HSE06 run on orthorhombic MgCl2·H2O (space group No. 62) finished: calculated band gap = 7.07 eV
r2SCAN0 run on monoclinic Li2GaAlSe2S2 (space group No. 5) finished: calculated band gap = 4.23 eV
HSE06 run on Pb2Sn2MgS5 (space group R3m), at 4 GPa finished: calculated band gap = 0.00 eV
LDA run on Y3RhGa3Sn2 (space group P-62m), (10-10) surface, 18.6 Å film finished: calculated band gap = 0.00 eV
LDA run on monoclinic Cs2BrClF4 (space group No. 10) finished: calculated band gap = 3.52 eV
HSE06 run on PtTiO4 (space group I41md) finished: calculated band gap = 2.33 eV
HSE06 run on tetragonal Ta9O21(PO4) (space group No. 82) finished: calculated band gap = 4.35 eV
r²SCAN run on orthorhombic GaAm2SbO7 (space group No. 74) finished: calculated band gap = 0.26 eV
GAM run on monoclinic Ba2YAg5S6 (space group No. 12), +1% equibiaxial strain in (010) finished: calculated band gap = 1.54 eV
HSE06 run on orthorhombic RhIr3 (space group No. 65) finished: calculated band gap = 0.00 eV
HSE06 run on EuPdAu4 (space group R3m) finished: calculated band gap = 0.00 eV
HSE06 run on monoclinic BaAlB4O8(OH)·H2O (space group No. 15) finished: calculated band gap = 7.28 eV
r²SCAN run on monoclinic Sr2MgO2I2 (space group No. 12), +2% biaxial (001) strain at constant perpendicular cell length finished: calculated band gap = 3.94 eV
HSE06 run on tetragonal BaRhIrSn2 (space group No. 129) finished: calculated band gap = 0.00 eV
r2SCAN+rVV10 run on tetragonal Rb2OsBr5Cl (space group No. 107) finished: calculated band gap = 0.33 eV
HSE06 run on hexagonal BaFe2H6 (space group No. 191) finished: calculated band gap = 0.00 eV